Calculated properties

compound, space group, case, functional, remark, surface energy per unit area [J m⁻²], experiment
O6 Sb1 Sc1 Zn2(101̄7), R3, -, r2SCAN, -, 1.5, -
rock-salt CrN, Fm-3m, "(210) surface, ending in CrN over CrN", r2SCAN, -, 2.5, -
CaYS2, P4/mmm, "(110) surface, 5.5 Å film", PBEsol, -, 0.6, -
Zr2TiZn3, P4/mmm, "(101) surface, 12.2 Å film", vdW-DF3-opt1, doubtful: it includes the strain energy of another functional's geometry, 2.1, -
Nb2 S9(1 1̄ 0), P1̄, S termination above S and 2 S, r2SCAN+rVV10, -, 0.2, -
Ca1 In1 Se8 Y3 Zn1(112̄0), R3m, -, r2SCAN+rVV10, -, 0.8, -
Pt5 Sb1 Se3(1 0 2̄), Pc, -, r2SCAN, -, 0.8, -
zincblende indium monoarsenide(1 0 0), -, a half layer of In termination above As, r2SCAN+rVV10, -, 0.9, "InAs (F-43m): surface energy = 0.43 J/m² (single crystal, (110) face, indentation)"